DFT results

With r2SCAN+rVV10, we obtain for LaSBr in R3̄m a total magnetic moment of 0.00 μB/formula unit. With LDA, we obtain for CdCoO2 in R3m (remark: not the ground state) a total magnetic moment of 2.90 μB/formula unit. With r2SCAN+rVV10, we obtain for MgSb2S4 in C2/m a total magnetic moment of 0.00 μB/formula unit. Calculations on Ag₃Co₃Al₂ in Pm with PBEsol (remark: another spin order may be lower) yield a total magnetic moment of 3.58 μB/formula unit.